Simulation summary

crystal, symmetry, case, functional, remark, result, measured
VPt14Zn, P4/mmm, -, DFT-r2SCAN, -, net magnetic moment μ 0.00 Bohr magnetons per atom, -
Tb₃ReO₇, "Amm2, no. 38", calculated at 300 K, DFT-r2SCAN, -, 100 × F_cubic/F_harmonic at classical thermal displacements 16; four-phonon scattering as a percentage of all scattering of heat-carrying phonons 12; coherence contribution to lattice thermal conductivity in percent 18, -
Cs6CdS4, P63mc, -, DFT-HSE06, -, theoretical min. direct gap 2.80 eV; theoretical band-gap energy (incl. SOC) 2.80 eV, -
RbLiS, "P4/nmm, no. 129", -, DFT-r2SCAN, -, average atomic basin volume of rubidium from Bader analysis 28.1 Å3; average atomic basin volume of lithium from Bader analysis 3.7 Å3; average atomic basin volume of sulfur from Bader analysis 38.8 Å3, -
PbFCl-type lanthanum oxychloride, -, p-type conduction, HSE06 + spin-orbit coupling, -, Seebeck coefficient S at T = 900 K and doping concentration 1e+18 cm⁻³ 851 μV/K; Seebeck coefficient S at T = 900 K and doping concentration 1e+19 cm⁻³ 652 μV/K; Seebeck coefficient S at T = 900 K and doping concentration 1e+20 cm⁻³ 454 μV/K; Seebeck coefficient S at T = 900 K and doping concentration 1e+21 cm⁻³ 260 μV/K, -
aluminum antimonide (AlSb), "P6₃/mmc, no. 194", "(0001)-plane biaxial strain: +2%, cell clamped out of plane", HSEsol, -, theoretical energy gap 0.00 eV, "unstrained AlSb (cubic, F-43m): band gap = 1.62 eV (298 K)"
Cd6Si2N, Fm-3m, -, DFT-HSE06, -, average DOS within approximately ±0.2 eV of the Fermi level 0.274 states/eV per atom, -
KNiTc₂O₈, "C2/m, no. 12", -, r2SCAN+U, -, 3p-projected electron count per K site in the occupied bands 6.0; E_F-referenced center of mass of the occupied K 3p partial DOS -13.98 eV; 3d-projected electron count per Ni site in the occupied bands 8.2; E_F-referenced center of mass of the occupied Ni 3d partial DOS -4.53 eV; 4d-projected electron count per Tc site in the occupied bands 4.3; E_F-referenced center of mass of the occupied Tc 4d partial DOS -7.31 eV, -
Ag₁₄Mg₂Te₉, "P1̄, no. 2", -, r2SCAN+rVV10, -, m_h* (15° from b*) 0.27 m_0; m_h at 20° to [100] 0.39 m_0; m_h* (20° from c) 1.2 m_0, -
CsTlNbBr₆, "C2/c, no. 15", -, r2SCAN+rVV10 shifted to the HSE06 gap, -, principal refractive index at 589 nm (axis inclined 27° to c) 1.98; refractive index along the b axis at 589 nm 1.99; refractive index n at 22° from [100] (λ = 589 nm) 2.08, -
RbTl₂PuCl₆, "P2₁/c, no. 14", -, r2SCAN+U, -, opposite-spin valence band edge below the VBM 1.17 eV; energy of the other spin channel's band edge above the conduction band minimum 1.49 eV, -
In₂SeMoO₈, "Cmmm, no. 65", -, HISS, -, theoretical E_g (direct) 2.809 eV, -
Sm(SeO3)Cl, Pnma, "C on O's site, site 4c at 0.25 0.25 0.81, in equilibrium with the phases into which the crystal would decompose", r2SCAN with HSE06 band edges, further charges may be stable, formation energy ΔE_f with the Fermi level at the center of the bandgap 5.63 eV, -
stumpflite (PtSb), -, -, DFT-r2SCAN, -, superconducting pairing gap 0.29 meV; relative variation of the superconducting energy gap Δ 87 %; London penetration depth λ_L 39 nm; SC coherence length (ξ) 370 nm; γ (with electron-phonon mass enhancement) 3.6 mJ/(K² mol of formula units); Fermi-level density of states g(E_F) summed over spin 0.46 per eV per atom, -
phase III potassium nitrate, -, -, DFT-r2SCAN, -, stiffness coefficient c11 49.0 GPa; stiffness coefficient c12 16.7 GPa; stiffness coefficient c13 12.3 GPa; stiffness coefficient c33 14.9 GPa; stiffness coefficient c44 7.0 GPa; stiffness coefficient c14 -5.6 GPa, -
Sr₃Lu₄O₉, "R3, no. 146", "Zr_{Lu} center (site 3 of 4), site fraction 1/8", DFT-HSE06, -, theoretical maximum bandgap in the neighbourhood of the Fermi energy 3.664 eV; theoretical energy gap between occupied and unoccupied states 0.991 eV; net μ_spin per cell 1 μ_B; highest spin moment of any atom 0.059 μ_B, -
CuVO₃F, "P1̄, no. 2", calculated at 300 K, DFT-r2SCAN, -, "median group speed of heat-carrying modes in the direction of poorest heat conduction 1.7 km/s; median τ_ph (heat carriers, lowest-κ direction) 4.5 ps", -
a-As₂₅Se₆₈Sn₇, -, -, DFT-r2SCAN, a learned potential made the glass, static dielectric constant ε_0 11.300, -
hafnium titanate (HfTiO₄), "P2₁2₁2, no. 18", electron carriers, HSE06 + spin-orbit coupling, -, Seebeck coefficient S at T = 300 K and doping concentration 1e+18 cm⁻³ -734 μV/K; Seebeck coefficient S at T = 300 K and doping concentration 1e+19 cm⁻³ -536 μV/K; Seebeck coefficient S at T = 300 K and doping concentration 1e+20 cm⁻³ -340 μV/K; Seebeck coefficient S at T = 300 K and doping concentration 1e+21 cm⁻³ -160 μV/K, -
LaY₁₅O₂₄, "C2, no. 5", electron carriers, HSE06 + spin-orbit coupling, -, Seebeck coefficient S at T = 900 K and doping concentration 1e+18 cm⁻³ -559 μV/K; Seebeck coefficient S at T = 900 K and doping concentration 1e+19 cm⁻³ -362 μV/K; Seebeck coefficient S at T = 900 K and doping concentration 1e+20 cm⁻³ -176 μV/K; Seebeck coefficient S at T = 900 K and doping concentration 1e+21 cm⁻³ -33 μV/K, -
Rb₃Sr₂NpO₆, "C2/m, no. 12", calculated at 600 K, DFT-r2SCAN, -, heat capacity at constant volume (C_v) 2.16 MJ/(m³ K), -
MgZnSe₂, "Pmn2₁, no. 31", Al_{Zn} center, DFT-HSE06, -, (+1/0) level relative to the valence band maximum 2.94 eV; (+1/0) level's depth below the conduction band minimum 0.04 eV, -
Cu₅Ge, "C2/m, no. 12", -, WC, -, average DOS within approximately ±0.2 eV of the Fermi level 0.295 states/eV per atom, -
CuCo₂Ni₂, "C2/m, no. 12", -, MACE-MPA-0 (machine-learned potential), -, highest Γ-point phonon frequency of the simulation cell 276.8 cm⁻¹, -
YbBe₂H₆, "P1̄, no. 2", -, DFT-r2SCAN, -, average atomic basin volume of ytterbium from Bader analysis 16.3 Å3; average atomic basin volume of beryllium from Bader analysis 2.1 Å3; average atomic basin volume of hydrogen from Bader analysis 10.7 Å3, -
Y₈C₃NS₄, "R3̄m, no. 166", -, DFT-r2SCAN, -, plasma frequency 3.1 eV; root mean square electron velocity on the Fermi surface 0.71 ×10⁶ m/s; Fermi-level density of states g(E_F) summed over spin 0.14 per eV per atom; electron–phonon mass-enhancement parameter λ 0.19; electron–phonon transport coupling constant λ_tr 0.23; phonon energy at 50% of the integrated transport EPC strength λ_tr 32 meV, -
K₂AgAsO₄, "I4̄, no. 82", -, DFT-HSE06, -, theoretical energy gap 3.28 eV, -
NaAc₂US₆, "R3, no. 146", -, r2SCAN+rVV10, -, atomic volume 27.0 A^3/atom, -
Cd₂Sn₂AsP₃, "C2, no. 5", O_{As} center, r2SCAN+rVV10 with HSE06 band edges, further charges may be stable, ZPL energy for hole capture by the -1 charge state 0.69 eV; relaxation energy for hole capture in charge state -1 0.24 eV; average phonon energy ⟨ħω⟩ for hole trapping at a defect of charge -1 25 meV; classical barrier for nonradiative hole capture in charge state -1 0.20 eV; emission maximum assuming radiative hole capture by a center of charge -1 0.45 eV; photoluminescence linewidth at 300 K for recombination of a valence-band hole with the defect in charge state -1 0.27 eV, -
Ag₅S₂F₂, "C2/m, no. 12", -, DFT-r2SCAN, -, wavelength of the reflectance dip 620 nm; reflectance at the dip 14 %, -
OsSbTe, "P2₁/c, no. 14", -, DFT-r2SCAN, -, net magnetic moment μ 0.00 Bohr magnetons per atom, -
AsP2, C2/m, -, r2SCAN+rVV10, -, shear modulus 17.1 GPa; elastic modulus 41.9 GPa; ν 0.23; volumetric mass density 3.28 g cm⁻³; bulk modulus B 17.3 GPa; universal anisotropy factor A_U 6.1, -